DFT results

formula; symmetry; method; optical dielectric constant (real part, 633 nm); imaginary relative permittivity (2nk) at 633 nm
Mg2Cu5Ga4; Fmmm, no. 69; r²SCAN; -17; 24
AgAu4Zn3; I4/mmm, no. 139; r²SCAN; -16; 9.1
LaMgIn3; I-4m2, no. 119; r²SCAN; 1.3; 26
EuAg2Al3; P6/mmm, no. 191; r²SCAN; -6.1; 28